monoclinic Li3GdBr6 [C2] by r2SCAN+rVV10 (remark: the magnetic order is undecided) → magnetic moment per formula unit 7.0 μB
trigonal LuMn2Sb2 [P-3m1] by r2SCAN+SOC → magnetic moment per formula unit 0.01 μB
orthorhombic Zr3OsB4 [Pmmm] by DFT (r2SCAN) → magnetic moment per formula unit 0.00 μB
HBr2 [C2/m] by r2SCAN+rVV10 → magnetic moment per formula unit 0.00 μB
rhombohedral LiBe(CO3)F [R3] by DFT (r2SCAN) → magnetic moment per formula unit 0.00 μB
trigonal Cs3CeCu2Cl9 [P-3m1] by r2SCAN+rVV10 → magnetic moment per formula unit 1.58 μB
tetragonal SrMn2OF4 [I4_1/a] by r2SCAN+U → magnetic moment per formula unit 0.00 μB
Mn5O8 [C2/m] by HSEsol (remark: other calculations of this phase find no net moment) → magnetic moment per formula unit 1.00 μB